Q: What does r²SCAN+U give for monoclinic Hg2O13Ta2Ti3 [#15]?
A: The net moment m per formula unit is 0.00 μ_B.

Q: What does r²SCAN give for tetragonal IrLa4LuPb2 [#140]?
A: The net moment m per formula unit is 0.17 μ_B.

Task: estimate the r²SCAN result for rhombohedral CaFeO6Sb2 [#146] (remark: another spin order may be lower).
Answer: net moment m per formula unit 4.0 μ_B

Task: estimate the r²SCAN result for monoclinic B2K2O10TeY2 [#14].
Answer: net moment m per formula unit 0.00 μ_B

Task: estimate the r²SCAN+rVV10 result for Tm2Ge(TeO6)(TeO3)2 [P3] (remark: 4f moments left out).
Answer: net moment m per formula unit 0.00 μ_B

Q: What does LDA give for tetragonal FeMnNi6 [#123]?
A: The net moment m per formula unit is 9.50 μ_B.

Q: What does r²SCAN give for orthorhombic CrN4Sr3 [#61]?
A: The net moment m per formula unit is 0.00 μ_B.

Q: What does r²SCAN give for tetragonal Au2Hg2Pb [#139]?
A: The net moment m per formula unit is 0.00 μ_B.

Q: What does LDA+U give for Cs2NiBr5 [P4/mmm]?
A: The net moment m per formula unit is 0.01 μ_B.

Q: What does r²SCAN give for trigonal BaGe2In2 [#164]?
A: The net moment m per formula unit is 0.00 μ_B.

Task: estimate the r²SCAN result for full-Heusler GaRu2Ta.
Answer: net moment m per formula unit 0.00 μ_B

Task: estimate the r²SCAN+U result for trigonal Ba3Bi2MnO9 [#164].
Answer: net moment m per formula unit 0.00 μ_B